Simulation summary

| crystal | space group | system | functional | remark | result |
|---|---|---|---|---|---|
| IrInSc2O8 | Cmmm, orthorhombic | evaluated at temperature T = 300 K | r2SCAN | - | median free path of the heat carriers 44 nm; median group velocity of heat-carrying phonons 3.1 km/s; median relaxation time of heat-carrying phonons 11 ps |
| CaPt4Au | F-43m | - | r2SCAN | - | ε′(633 nm) -4.1; ε″(633 nm) 15 |
| MnHgBr5 | P-1, triclinic | - | HSE06 | - | maximum absolute site-projected moment within Mn spheres 4.01 μB |
| GaRuMnNb | F-43m, cubic | - | r2SCAN | metallic, and in good metals electrons carry most of the heat | bulk-to-shear modulus ratio 2.90; longitudinal speed of sound 5.37 km/s; speed of sound (transverse waves) 2.61 km/s; average sound velocity 2.94 km/s; Debye temperature (Θ_D) 356 K; minimum lattice thermal conductivity 0.98 W/(m·K) |
| amorphous Sb31As12Se52Te5 | - | - | r2SCAN+rVV10 | a learned potential made the glass | high-frequency dielectric constant ε_∞ 10.8; ε_static 25.7 |
| Si2(CN2)N2 | Aea2 | - | HSE06 | - | calculated band gap E_g 5.77 eV |
| TmNi4In | F-43m | - | r2SCAN | - | ε_2^inter(3 eV) 9.8; ε_2^inter(5 eV) 8.0 |
| PdTiO4 | Cmmm | at 600 K | r2SCAN | - | phononic part of the thermal conductivity for heat flow along the crystallographic a axis 5.9 W/(m·K); κ_L along b 5.8 W/(m·K); κ_L along c 13 W/(m·K) |